Calculated properties

Mn3NiPd4 (Fmmm) was studied in DFT-r2SCAN, where its unit cell volume (32 atoms) equals 457.0 Å³ and its volume per atom equals 14.28 Å³.
rhombohedral Zn3Mg5Se16 (R-3) was studied in DFT-r2SCAN, where its unit-cell volume (hexagonal axes) equals 1580 Å³ and its number of atoms in the cell equals 72.
stannite-type ZnCu2SiTe4 was studied in SCAN+rVV10, where its conventional cell volume equals 414.4 Å³ and its number of formula units Z equals 2.
Within r2SCAN+rVV10, TlIn4Cl5 (I4/m) is found to have a cell volume V (Z = 2) of 633.4 Å³.
tetragonal TiGeSb (P4/nmm) was studied in PET-OMat-S (machine-learned potential), where its cell volume V (6 atoms) equals 114.7 Å³.
Hf3O5 (P21) was studied in DFT-r2SCAN, where its unit-cell volume (80 atoms) equals 968.0 Å³.
orthorhombic AlIn4P4As (Imm2) was studied in DFT-PBEsol, where its unit-cell volume (20 atoms) equals 496.5 Å³.
Within DFT-PBEsol, InCu3O2 (R-3m) is found to have a unit cell volume (hexagonal axes) of 277.6 Å³, a number of atoms in the cell of 18 and a volume per atom of 15.42 Å³.
Within DFT-PBEsol, monoclinic Zr2HfO6 (Cm) is found to have a volume of the conventional unit cell (Z = 2) of 243.0 Å³.
Within DFT-HSE06, Ti2AlN (P63/mmc) is found to have a unit cell volume of 103.0 Å³ and a number of atoms in the cell of 8.
Within DFT-r2SCAN, NaLi2In3Rh4F24 (R-3) is found to have a volume of the conventional unit cell (hexagonal axes, Z = 3) of 1287 Å³.
Within DFT-r2SCAN, fluorite-type In2Pt is found to have a cell volume V of 262.8 Å³ and a number of atoms in the cell of 12.